compound; space group; method; refractive index in the long-wavelength limit; high-frequency relative permittivity; real refractive index (589 nm); birefringence in the long-wavelength limit; birefringence at 589 nm; ν_d
NaN3H8; C222_1; r²SCAN+rVV10 shifted to the HSE06 gap; 1.57; 2.46; 1.59; 0.084; 0.101; 37